Ba2CrVSO5 (space group I4mm) by DFT (PBEsol) (remark: not the ground state) -> volume of the conventional unit cell (Z = 2) 268.6 Å³
tetragonal Na₂HF (space group P4/mmm) by DFT (PBE) -> volume of the conventional unit cell (Z = 1) 54.21 Å³, volume per atom 13.55 Å³
tetragonal CeNBr (space group P4/nmm) by r2SCAN meta-GGA -> volume of the conventional unit cell 131.2 Å³, number of atoms in the cell 6
orthorhombic ordered Hf₀.₅Zr₀.₅TiAs (space group Cmcm) by r2SCAN+SOC -> volume of the conventional unit cell (24 atoms) 418.9 Å³, volume per atom 17.45 Å³
stishovite (SiO₂) by MACE-MPA-0 (machine-learned potential) -> volume of the conventional unit cell 48.73 Å³, number of formula units Z 2
monoclinic Li₅AlO₄ (space group P2/m) by HSE06 hybrid DFT -> volume of the conventional unit cell (10 atoms) 77.37 Å³
red bronze KMo₃O₉ (space group C2/m) by DFT (PBEsol) -> volume of the conventional unit cell 722.8 Å³, number of atoms in the cell 52
half-Heusler HfNiSn (space group F-43m) by DFT (PBE) -> volume of the conventional unit cell (Z = 4) 229.6 Å³, volume per atom 19.13 Å³
hexagonal LaNi₂Be₃Al₆ (space group P6/mmm) by DFT (PBE) -> volume of the conventional unit cell (12 atoms) 182.6 Å³
monoclinic BaSr₄Te₅ (space group C2/m) by HSE06 hybrid DFT -> volume of the conventional unit cell 774.8 Å³, number of formula units Z 2
rhombohedral Li₄NCl (space group R-3m) by DFT (PBE) -> volume of the conventional unit cell (hexagonal axes) 233.7 Å³, number of formula units Z 3
orthorhombic Cu₅AgAu₆ (space group Immm) by r2SCAN meta-GGA -> volume of the conventional unit cell 360.5 Å³, number of formula units Z 2
orthorhombic NbWSnP (space group Imm2) by PET-OMat-S (machine-learned potential) -> volume of the conventional unit cell (8 atoms) 145.6 Å³, volume per atom 18.20 Å³
orthorhombic LiAcSiO₄ (space group Pnma) by r2SCAN meta-GGA -> volume of the conventional unit cell 366.8 Å³, number of formula units Z 4
tetragonal Sr₄Au₂N (space group I4/mmm) by DFT (PBEsol) -> volume of the conventional unit cell (14 atoms) 399.6 Å³
tetragonal Pt₂CoGa (space group I4/mmm) by r2SCAN meta-GGA -> volume of the conventional unit cell (Z = 2) 111.6 Å³
monoclinic Ti₄Mo₃ (space group Cm) by r2SCAN meta-GGA -> volume of the conventional unit cell (Z = 2) 226.2 Å³
monoclinic InGaNAs (space group Cm) by r2SCAN meta-GGA -> volume of the conventional unit cell 455.9 Å³, number of atoms in the cell 24, volume per atom 18.99 Å³
monoclinic NiInGe (space group P2₁/m) by r2SCAN meta-GGA -> volume of the conventional unit cell 317.2 Å³, number of atoms in the cell 18, volume per atom 17.62 Å³
CsRaBaPt (space group P3m1) by r2SCAN+rVV10 -> volume of the conventional unit cell (Z = 1) 228.2 Å³, volume per atom 57.05 Å³
Bi3Se4 (space group R-3m) by r2SCAN+rVV10 -> volume of the conventional unit cell (hexagonal axes, 21 atoms) 612.1 Å³
tetragonal Ti₆Al₂N (space group I4/mmm) by r2SCAN meta-GGA -> volume of the conventional unit cell 271.6 Å³, number of formula units Z 2
monoclinic Ti₅WC₆ (space group C2/m) by r2SCAN meta-GGA -> volume of the conventional unit cell 242.9 Å³, number of formula units Z 2, volume per atom 10.12 Å³
cubic RbRu₂O₆ (space group Fd-3m) by DFT (PBEsol) -> volume of the conventional unit cell (72 atoms) 1011 Å³